- bismuth tantalum selenide BiTaSe$_{4}$ (I4$_{1}$/a): PBEsol unit cell volume 642.5 Å³, number of atoms in the cell 24
- Ba-Pt-Ag compound BaPt$_{3}$Ag$_{2}$ (P6/mmm): r2SCAN unit cell volume (Z = 1) 121.2 Å³
- F$_{2}$LaS$_{2}$Sb (Pmn2$_{1}$): HSE06+D3(BJ) unit cell volume 220.0 Å³, number of formula units Z 2
- SrTcH9 (P63/mmc): r2SCAN unit cell volume 199.3 Å³, number of atoms in the cell 22
- Zr5Fe2 (C2/c): r2SCAN unit cell volume 555.2 Å³, number of atoms in the cell 28, volume per atom 19.83 Å³
- CaPt2In (P63/mmc): r2SCAN unit cell volume 162.7 Å³, number of atoms in the cell 8
- gallium aluminum phosphide GaAl$_{4}$P$_{5}$ (Imm2): LDA unit cell volume 399.0 Å³, number of formula units Z 2
- CdKO$_{4}$P (I$\bar{4}$): PBEsol unit cell volume (14 atoms) 248.9 Å³
- Al2CO (P-4m2): PBEsol unit cell volume (4 atoms) 44.40 Å³
- Rh-Cu-Al compound RhCu$_{7}$Al$_{6}$ (R3m): r2SCAN unit cell volume (hexagonal axes) 534.7 Å³, number of atoms in the cell 42
- potassium chromium selenide KCrSe$_{2}$ (R3m): PBEsol unit cell volume (hexagonal axes, Z = 3) 273.2 Å³
- V-Rh-Pd compound V$_{6}$RhPd (Pm$\bar{3}$): SevenNet-0 (machine-learned potential) unit cell volume 110.7 Å³, number of atoms in the cell 8, volume per atom 13.83 Å³